First-principles data

Cl₆NbTe₂ (C2/m, monoclinic) | r²SCAN+rVV10 | unit cell volume (36 atoms) 1081 Å³
SiS₂ (silicon disulfide) (P6₃/mmc, hexagonal) | rev-vdW-DF2 | unit cell volume 107.9 Å³ | number of atoms in the cell 6